Computed values

Calculations on CaCuSb (P63/mmc) with DFT-r2SCAN yield a unit cell volume (Z = 2) of 140.1 Å³.

With DFT-r2SCAN, we obtain for PtSbSr (P-6m2) a unit cell volume (Z = 1) of 80.74 Å³ and a volume per atom of 26.91 Å³.

With DFT-r2SCAN, we obtain for CsHf(OH)5 (P-1) a unit cell volume of 295.4 Å³ and a number of formula units Z of 2.

With MS-PBEl, we obtain for Co3Sb (Pm-3m) a unit cell volume of 48.53 Å³ and a number of atoms in the cell of 4.

With MACE-MPA-0 (machine-learned potential), we obtain for ZnIn2Se4 (Aem2) a unit cell volume of 799.0 Å³ and a number of formula units Z of 4.

Calculations on Cu2GeSTe2 (Cm) with HSE12s+SOC yield a unit cell volume (12 atoms) of 289.5 Å³.

Calculations on Ga3PSb2 (P3m1) with DFT-r2SCAN yield a unit cell volume (Z = 1) of 155.4 Å³.

With r2SCAN+rVV10, we obtain for AcTeI (Pmmn) a unit cell volume (6 atoms) of 276.5 Å³ and a volume per atom of 46.09 Å³.

With PET-OMAD-S (machine-learned potential), we obtain for AlN2Sc (Pmc21) a unit cell volume of 92.50 Å³, a number of formula units Z of 2 and a volume per atom of 11.56 Å³.

With DFT-PBEsol, we obtain for As3BeMgPSi2 (P1) a unit cell volume of 163.7 Å³ and a number of formula units Z of 1.

Calculations on Co2Gd4Mg3 (P2/m) with DFT-r2SCAN yield a unit cell volume of 222.8 Å³ and a number of atoms in the cell of 9.

With DFT-r2SCAN, we obtain for Ba2Fe2O5 (R-3m) a unit cell volume (hexagonal axes, Z = 3) of 445.0 Å³.